Simulation summary

formula  space group  case  theory  remark  result
MnAuZn<sub>2</sub>  I-4m2, #119  -  r2SCAN  metallic, and in good metals electrons carry most of the heat  Pugh's ductility index (B/G) 3.65; longitudinal elastic wave velocity (v<sub>l</sub>) 3.80 km/s; transverse sound velocity 1.70 km/s; average acoustic velocity 1.92 km/s; T<sub>D</sub> 232 K; minimum lattice contribution to the thermal conductivity 0.66 W/(m K)
Bi2Se3 on GeH  -  -  r2SCAN+rVV10 with HSE06 band edges  unreliable, as it has next to no gap  conduction band offset E<sub>c</sub>(Bi<sub>2</sub>Se<sub>3</sub>) − E<sub>c</sub>(GeH) -2.25 eV
C15H12N2O4S  P-1  -  r2SCAN+rVV10  -  computed E<sub>g</sub>^dir 1.83 eV
PdSn  P63/mmc  -  PBEsol  -  lowest Γ-point phonon frequency excluding acoustic modes (imaginary reported as negative) 110.3 1/cm; ρ<sub>ph</sub>(300 K) in the ab plane 8.863 μΩ-cm; phonon-limited electrical resistivity ρ<sub>c</sub> at 300 K 17.60 μΩ-cm; electron-phonon interaction constant lambda 0.456; electron mean free path λ (300 K) 9.743 nm
Y5Ru4Sn  P4/mmm  -  r2SCAN  -  electric field gradient V<sub>zz</sub> at Sn -12.0 ×10²¹ V/m²; asymmetry parameter η of the Sn EFG tensor 0.00
filled Re3B-type V<sub>3</sub>PN  -  (130) face  r2SCAN  -  work function φ 4.08 eV
Zr<sub>2</sub>PSe<sub>2</sub>  R-3m, #166  -  r2SCAN+rVV10  -  mean Bader effective charge Q<sub>B</sub> of Zr 1.87 e; mean Bader effective charge Q<sub>B</sub> of P -1.79 e; mean Bader effective charge Q<sub>B</sub> of Se -0.97 e
PbMnCl4  I41/amd  -  r2SCAN+U+rVV10  -  computed electronic band gap 3.78 eV